rev-vdW-DF2 gives AlGeTe [R-3m, no. 166] a conventional cell volume (hexagonal axes) of 511.7 Å³, a number of formula units Z of 6 and a volume per atom of 28.43 Å³.